DFT results

At the HSE06 level, ErHBr₂ in R3m, rhombohedral (remark: 4f levels left out) shows a theoretical electronic band gap of 4.67 eV.
According to HSE06, SnGeSe2 in Pmn21 has a theoretical electronic band gap of 0.96 eV.
At the an optimally tuned hybrid with spin-orbit coupling level, barium oxide in F4̄3m, cubic shows a theoretical electronic band gap of 4.27 eV. When BaO (rocksalt, Fm-3m) is measured, the band gap is 4.0 eV.
At the HSE06 level, PbHg₃Te₄ in Pm, monoclinic (remark: doubtful: a label or description may not fit the structure that was computed) shows a theoretical electronic band gap of 0.00 eV.
According to vdW-DF3-opt1, C₇H₈N₄S in P2₁, monoclinic has a theoretical electronic band gap of 2.59 eV.
At the LDA level, Rb2RuO2Cl4 in I4/mmm shows a theoretical electronic band gap of 1.30 eV.
According to mBEEF, Sr2AuIn in Amm2 has a theoretical electronic band gap of 0.00 eV.
According to r2SCAN, Ir3Zn2Si in Cmmm has a theoretical electronic band gap of 0.00 eV.
At the r2SCAN level, ZrNb₂Ge₂ in P4/mbm, tetragonal shows a theoretical electronic band gap of 0.00 eV.
At the HSE06 level, C₁₁H₁₁IN₄O in P1̄, triclinic shows a theoretical electronic band gap of 2.59 eV.
At the HSE06 level, ScMgPtGa in F4̄3m, cubic shows a theoretical electronic band gap of 0.00 eV.
According to HSE06, BaMgAu in P6̄2m, hexagonal has a theoretical electronic band gap of 0.00 eV.